Simulation summary

Li2AgO2 (Immm) was studied in r²SCAN, where its density equals 4.61 g/cm3, its energy relative to competing phases equals 55 meV per atom and its cohesive energy per atom equals 3.62 eV per atom. Electrons in Sr2AuP (P21/m) was studied in HSE06+SOC, where its maximum power factor per unit relaxation time (PF/τ) for Seebeck magnitudes ≥ 100 μV/K at 600 K equals 21 ×10¹⁰ W/(m K² s). Within r2SCAN-L, a neutral Pd interstitial in Pt4PdS8 (R-3m) (26-atom cell) is found to have an electronic density of states near the Fermi level (within about 0.4 eV) of 0.351 states/eV per atom. Al3C2N (P-6m2, no. 187) was studied in r²SCAN, where its ΔE_f equals -0.5 eV per atom. Within r2SCAN+U, sodium hexachlorotitanate(III) (P21/c, no. 14) is found to have a number of electrons in occupied 3d states per Ti atom of 2.4, an occupied Ti 3d band centre relative to the VBM of -2.52 eV, a number of electrons in occupied 3p states per Cl atom of 5.6 and an occupied Cl 3p band centre relative to the VBM of -2.91 eV. SnCdS (Pmn21, no. 31) was studied in r2SCAN+rVV10, where its density equals 5.18 g/cm3, its energy relative to competing phases equals 98 meV per atom, its cohesive energy per atom equals 3.03 eV per atom and its electronic DOS g(E_F) equals 0.02 per eV per atom. AlCr3Ta2 (R-3m, no. 166) was studied in r²SCAN, where its bulk modulus equals 229 GPa. RhNbGe (Pnma, no. 62) was studied in r²SCAN, where its absorption cross section per particle volume (C_abs/V) for a small sphere immersed in water, 400 to 700 nm equals 12 μm²/μm³ and its absorption cross section per particle volume (C_abs/V) for a small sphere immersed in water, 700 to 1350 nm equals 3.3 μm²/μm³. W2FeLi4SbO12 (P1, no. 1) was studied in r2SCAN+U, where its θ_CW equals -85 K. YPSe3S (P-1) was studied in r2SCAN+rVV10 and r2SCAN, where its electron Fröhlich coupling constant equals 1.15, its electron polaron binding energy equals 31 meV, its effective mass of the electron polaron equals 0.96 m0 and its effective longitudinal optical phonon frequency equals 27 meV. ZnNi5Se (P4/mmm, no. 123) was studied in r²SCAN, where its spectral width of the hyperbolic regime equals 0.00 eV and its average interband ε₂ between 800 and 2500 nm equals 77. rhombohedral cadmium cyanamide (01-12) with a cubic iron rhodium (110) overlayer was studied in r2SCAN+rVV10 (remark: this method failed a lab check: work of separation), where its work of interfacial separation equals 1.15 J/m2. Within r2SCAN on a learned potential's paths, migration of the S vacancy in 6H-zinc sulfide (ion charge: -2, path: the easiest that leads in all three directions) is found to have a 3D migration barrier of 1.85 eV. Within r2SCAN+rVV10, monoclinic strontium dialuminate (110) with an indium monoselenide (0001) [P63/mmc] overlayer, fit 2 is found to have a work of interfacial separation of 0.401 J/m2, a minimum atom–atom distance between film and substrate of 2.60 angstrom and an interface dipole of -0.298 eV. ordered AlP0.25As0.75 (P-4m2, no. 115) (ε_biax = +1% in the (001) plane) was studied in GFN1-xTB (tight binding), where its strain-induced change in total energy equals 1.091 meV per atom and its average in-plane stress (σ_xx + σ_yy)/2 (tensile > 0) equals 0.800 GPa. The Mn_Ga-O_N complex in hexagonal gallium nitride was studied in r²SCAN, where its binding energy (energy released on pairing) for (Mn_Ga-O_N)^2+ formed from Mn_Ga^+ + O_N^+ equals -0.27 eV, its binding energy (energy released on pairing) for (Mn_Ga-O_N)^+ formed from Mn_Ga^0 + O_N^+ equals 0.35 eV and its binding energy (energy released on pairing) for (Mn_Ga-O_N)^0 formed from Mn_Ga^- + O_N^+ equals 0.88 eV. Within r2SCAN+U, V4CaO10 (Pmm2, no. 25) is found to have a F_vib(50 K) of 75 meV per atom, a F_vib(100 K) of 74 meV per atom, a F_vib(200 K) of 65 meV per atom, a F_vib(298 K) of 50 meV per atom, a F_vib(600 K) of -31 meV per atom and a F_vib(1000 K) of -193 meV per atom. NiAs-type titanium monoselenide (at 3 GPa) was studied in rSCAN, where its electronic density of states near the Fermi level (within about 0.2 eV) equals 0.572 states/eV per atom and its Fermi velocity averaged over the Fermi surface equals 2.472 10⁵ m/s. Within r²SCAN, AlLa5Si2O13 (Pm, no. 6) is found to have a second-order elastic constant C44 of 49.7 GPa, a second-order elastic constant C55 of 56.9 GPa, a second-order elastic constant C66 of 53.1 GPa, a second-order elastic constant C15 of -0.6 GPa, a second-order elastic constant C25 of 0.8 GPa and a second-order elastic constant C35 of 0.9 GPa. Within r2SCAN+U, CrSnS2O8 (C2/m, no. 12) is found to have a G of 19.9 GPa, an elastic modulus of 53.8 GPa, a lateral contraction ratio ν of 0.35, a density of 3.71 g/cm3, an inverse volume compressibility of 52.9 GPa and a universal anisotropy index (5G_V/G_R + K_V/K_R − 6) of 1.6. pyrite-type GeN2 (Pa-3, no. 205) (ε_biax = +1% in the (001) plane) was studied in r²SCAN (remark: without LO-TO splitting), where its highest-frequency Γ mode without LO–TO splitting equals 970 1/cm. V_Ir in In7GeIrO8 (F-43m, no. 216) (growth conditions giving the lowest defect formation energy) was studied in r2SCAN with HSE06 band edges, where its formation energy (E_F = E_g/2) equals 1.44 eV. Within r²SCAN, MoV2 (Fmmm, no. 69) is found to have a ρ × λ (worst axis) of 5.85 ×10⁻¹⁶ Ω m². triniobium octachloride (R-3m, no. 166) was studied in r2SCAN+rVV10, where its splitting between the top valence band and the next same-spin band equals 0.92 eV. InCuPd14 (Amm2, no. 38) was studied in r²SCAN, where its NN Pd–Cu separation equals 2.74 angstrom, its shortest Pd–Pd bond length equals 2.74 angstrom and its NN Pd–In separation equals 2.75 angstrom. Zn2Au2La (I4/mmm, no. 139) was studied in PBEsol, where its lowest zone-center optical phonon frequency (negative if imaginary) equals 56.97 1/cm. Within r²SCAN, Cr3GaZn2Se8 (R-3m, no. 166) is found to have a Neel temperature of 134 K, a molecular-field ordering temperature of 207 K, a θ_CW of 114 K, a width of the magnon spectrum of 55 meV, a maximum spin-wave velocity of 7.4 km s⁻¹ and a magnon velocity (minimum) of 5.4 km s⁻¹. MgSnSb2 (I-42d) (at 300 K) was studied in r2SCAN+rVV10, where its phonon frequency at 50% of cumulative κ_lat (grain size 100 nm) equals 37 1/cm and its phonon frequency at 90% of cumulative κ_lat (grain size 100 nm) equals 79 1/cm. Pb6SiO8 (F-43m, no. 216) was studied in PBEsol, where its orientationally averaged electronic relative permittivity ε_r,∞ equals 5.296, its orientationally averaged refractive index in the long-wavelength limit equals 2.301 and its signed birefringence (n_ε − n_ω) equals 0.000. Ga3Zn2Mg (Cmmm, no. 65) was studied in r²SCAN, where its g(E_F) equals 0.30 per eV per atom. Sn2As2Te5 (P-3m1, no. 164) (ε_biax = -2% in the (0001) plane) was studied in LDA, where its strain-induced change in total energy equals 6.244 meV per atom and its average in-plane stress (σ_xx + σ_yy)/2 (tensile > 0) equals -1.778 GPa. BTGS (P321, no. 150) (300 K) was studied in r²SCAN, where its cubic anharmonicity of the forces at classical thermal amplitudes as a percentage of the harmonic term equals 15, its percentage contribution of four-phonon processes to the scattering of heat-carrying phonons equals 8 and its off-diagonal contribution to lattice thermal conductivity in percent equals 13.